Computed values

Formula & Functional & Minimum distance across the interface d$_{min}$ [Å] \\
\hline
rhombohedral BiAlO$_3$(11$\bar{2}$0) covered by monoclinic Lu$_2$WO$_6$(001) & r²SCAN+rVV10 & 1.87 \\